Computed values

r2SCAN gives CrSnIrO<sub>6</sub> [P4<sub>2</sub>nm] a mean spins within spheres (Cr) of 2.23 μB. r2SCAN predicts that Zr6MnGa2 [P-62m] has a mean spins within spheres (Mn) of 2.42 μB.